{"formula": "Au2 C2 Nb1 Ti3", "sg": "P3m1, #156", "xc": "r²SCAN", "2p orbital population per C atom (occupied states)": 3.3, "centroid of the occupied C 2p PDOS (EF = 0) [eV]": -3.72}
{"formula": "Cs2 F12 Sc1 V3", "sg": "R3̄m, #166", "xc": "r²SCAN+U", "2p orbital population per F atom (occupied states)": 5.7, "centroid of the occupied F 2p PDOS (EF = 0) [eV]": -6.61}
{"formula": "Ge2 Mn3 Sc1", "sg": "P6₃/mmc, #194", "xc": "r²SCAN", "3d orbital population per Sc atom (occupied states)": 1.9, "centroid of the occupied Sc 3d PDOS (EF = 0) [eV]": -2.18, "3d orbital population per Mn atom (occupied states)": 5.6, "centroid of the occupied Mn 3d PDOS (EF = 0) [eV]": -3.27, "4s orbital population per Ge atom (occupied states)": 1.5, "centroid of the occupied Ge 4s PDOS (EF = 0) [eV]": -9.33}
{"formula": "Zr3VRu4", "sg": "P4/mmm", "xc": "r²SCAN", "4d orbital population per Zr atom (occupied states)": 2.9, "centroid of the occupied Zr 4d PDOS (EF = 0) [eV]": -3.01, "3d orbital population per V atom (occupied states)": 3.7, "centroid of the occupied V 3d PDOS (EF = 0) [eV]": -2.40, "4d orbital population per Ru atom (occupied states)": 7.4, "centroid of the occupied Ru 4d PDOS (EF = 0) [eV]": -2.88}
{"formula": "H4 Rb2 Zn1", "sg": "Pnma, #62", "xc": "r²SCAN", "4p orbital population per Rb atom (occupied states)": 6.0, "occupied Rb 4p band center relative to the valence band maximum [eV]": -9.92, "3d orbital population per Zn atom (occupied states)": 10, "occupied Zn 3d band center relative to the valence band maximum [eV]": -4.83, "1s orbital population per H atom (occupied states)": 1.6, "occupied H 1s band center relative to the valence band maximum [eV]": -1.19}
{"formula": "Ag1 Cd2 F8 Tl1", "sg": "Pmmm, #47", "xc": "r²SCAN", "6s orbital population per Tl atom (occupied states)": 0.7, "centroid of the occupied Tl 6s PDOS (EF = 0) [eV]": -7.77, "6p orbital population per Tl atom (occupied states)": 0.5, "centroid of the occupied Tl 6p PDOS (EF = 0) [eV]": -5.55, "4d orbital population per Ag atom (occupied states)": 9.9, "centroid of the occupied Ag 4d PDOS (EF = 0) [eV]": -0.87}
{"formula": "As2 Cd1 K2 Yb1", "sg": "P4̄m2, #115", "xc": "r²SCAN+rVV10", "3p orbital population per K atom (occupied states)": 6.0, "occupied K 3p band center relative to the valence band maximum [eV]": -15.73, "5d orbital population per Yb atom (occupied states)": 2.0, "4f orbital population per Yb atom (occupied states)": 13.8, "occupied Yb 4f band center relative to the valence band maximum [eV]": -0.08, "4d orbital population per Cd atom (occupied states)": 10}
{"formula": "Br1 Eu3 O4", "sg": "Cmcm, #63", "xc": "r²SCAN", "4p orbital population per Br atom (occupied states)": 5.3, "occupied Br 4p band center relative to the valence band maximum [eV]": -2.69}
{"formula": "CaAg8Te6", "sg": "R-3", "xc": "r²SCAN+rVV10", "4d orbital population per Ag atom (occupied states)": 9.9, "centroid of the occupied Ag 4d PDOS (EF = 0) [eV]": -4.24, "5s orbital population per Te atom (occupied states)": 1.9, "centroid of the occupied Te 5s PDOS (EF = 0) [eV]": -10.95, "5p orbital population per Te atom (occupied states)": 4.7, "centroid of the occupied Te 5p PDOS (EF = 0) [eV]": -2.28}
{"formula": "Pd1 Pt2 Sc4", "sg": "R3̄m, #166", "xc": "r²SCAN", "3d orbital population per Sc atom (occupied states)": 1.8, "centroid of the occupied Sc 3d PDOS (EF = 0) [eV]": -2.51, "4d orbital population per Pd atom (occupied states)": 9.3, "centroid of the occupied Pd 4d PDOS (EF = 0) [eV]": -3.78, "5d orbital population per Pt atom (occupied states)": 9.0, "centroid of the occupied Pt 5d PDOS (EF = 0) [eV]": -4.18}
{"formula": "Ta2Ni9Ag", "sg": "P4/mmm", "xc": "r²SCAN", "5d orbital population per Ta atom (occupied states)": 4.1, "centroid of the occupied Ta 5d PDOS (EF = 0) [eV]": -3.66, "3d orbital population per Ni atom (occupied states)": 8.8, "centroid of the occupied Ni 3d PDOS (EF = 0) [eV]": -2.10, "4d orbital population per Ag atom (occupied states)": 9.8, "centroid of the occupied Ag 4d PDOS (EF = 0) [eV]": -5.11}
{"formula": "Ag1 Cl8 Li2 Os1", "sg": "P1̄, #2", "xc": "r²SCAN+rVV10", "4d orbital population per Ag atom (occupied states)": 9.7, "occupied Ag 4d band center relative to the valence band maximum [eV]": -2.56, "5d orbital population per Os atom (occupied states)": 5.9, "occupied Os 5d band center relative to the valence band maximum [eV]": -4.19, "3p orbital population per Cl atom (occupied states)": 5.4, "occupied Cl 3p band center relative to the valence band maximum [eV]": -3.01}
{"formula": "As1 B2 Ni8", "sg": "C2/m, #12", "xc": "r²SCAN", "4p orbital population per As atom (occupied states)": 3.8, "centroid of the occupied As 4p PDOS (EF = 0) [eV]": -5.41}
{"formula": "In2 O4 W1", "sg": "P3̄m1, #164", "xc": "r²SCAN+U", "5s orbital population per In atom (occupied states)": 1.7, "occupied In 5s band center relative to the valence band maximum [eV]": -2.17, "5p orbital population per In atom (occupied states)": 0.6, "occupied In 5p band center relative to the valence band maximum [eV]": -3.86, "5d orbital population per W atom (occupied states)": 3.2, "occupied W 5d band center relative to the valence band maximum [eV]": -5.38}
{"formula": "Ca2LaSnO", "sg": "P4/mmm", "xc": "r²SCAN", "5p orbital population per Sn atom (occupied states)": 3.7, "centroid of the occupied Sn 5p PDOS (EF = 0) [eV]": -2.40, "2p orbital population per O atom (occupied states)": 5.1, "centroid of the occupied O 2p PDOS (EF = 0) [eV]": -5.83}
{"formula": "Ir1 S8 Sn3", "sg": "C2/m, #12", "xc": "r²SCAN+rVV10", "5s orbital population per Sn atom (occupied states)": 1.2, "centroid of the occupied Sn 5s PDOS (EF = 0) [eV]": -7.66, "5p orbital population per Sn atom (occupied states)": 2.0, "5d orbital population per Ir atom (occupied states)": 7.4, "centroid of the occupied Ir 5d PDOS (EF = 0) [eV]": -2.76, "3p orbital population per S atom (occupied states)": 4.5}
{"formula": "Ba2Sr(BO3)2", "sg": "R-3m", "xc": "r²SCAN", "5p orbital population per Ba atom (occupied states)": 5.9, "occupied Ba 5p band center relative to the valence band maximum [eV]": -11.11, "2p orbital population per B atom (occupied states)": 1.1, "occupied B 2p band center relative to the valence band maximum [eV]": -3.94, "2p orbital population per O atom (occupied states)": 5.2, "occupied O 2p band center relative to the valence band maximum [eV]": -2.30}
{"formula": "Co1 Mn1 Nb1 Pt1", "sg": "Pmmm, #47", "xc": "r²SCAN", "5d orbital population per Pt atom (occupied states)": 8.9, "centroid of the occupied Pt 5d PDOS (EF = 0) [eV]": -4.34}
{"formula": "As1 Cr2 Mn1 O8", "sg": "Cmmm, #65", "xc": "r²SCAN+U", "4p orbital population per As atom (occupied states)": 1.1, "centroid of the occupied As 4p PDOS (EF = 0) [eV]": -6.85, "2p orbital population per O atom (occupied states)": 4.9, "centroid of the occupied O 2p PDOS (EF = 0) [eV]": -3.99}
{"formula": "CsFe4HC13O13", "sg": "Cc", "xc": "r²SCAN+rVV10", "5p orbital population per Cs atom (occupied states)": 6.0, "occupied Cs 5p band center relative to the valence band maximum [eV]": -7.49, "3d orbital population per Fe atom (occupied states)": 6.9, "occupied Fe 3d band center relative to the valence band maximum [eV]": -2.30, "1s orbital population per H atom (occupied states)": 1.1, "occupied H 1s band center relative to the valence band maximum [eV]": -4.31}
{"formula": "As3 Ca2 Ni7 Zn1", "sg": "I4̄m2, #119", "xc": "r²SCAN", "3d orbital population per Ni atom (occupied states)": 8.9, "centroid of the occupied Ni 3d PDOS (EF = 0) [eV]": -1.75, "3d orbital population per Zn atom (occupied states)": 10, "centroid of the occupied Zn 3d PDOS (EF = 0) [eV]": -7.08, "4s orbital population per As atom (occupied states)": 1.7, "centroid of the occupied As 4s PDOS (EF = 0) [eV]": -11.94}
{"formula": "Ba5Mg2", "sg": "Ibam", "xc": "r²SCAN", "5p orbital population per Ba atom (occupied states)": 6.0, "centroid of the occupied Ba 5p PDOS (EF = 0) [eV]": -14.66}
{"formula": "As2 Ce1 P3", "sg": "P2₁/m, #11", "xc": "r²SCAN", "4p orbital population per As atom (occupied states)": 3.5, "centroid of the occupied As 4p PDOS (EF = 0) [eV]": -3.48, "3p orbital population per P atom (occupied states)": 3.4, "centroid of the occupied P 3p PDOS (EF = 0) [eV]": -4.76}
{"formula": "Ba2(TeO2)(TeO3)", "sg": "Pm", "xc": "r²SCAN", "2p orbital population per O atom (occupied states)": 5.0, "occupied O 2p band center relative to the valence band maximum [eV]": -4.01}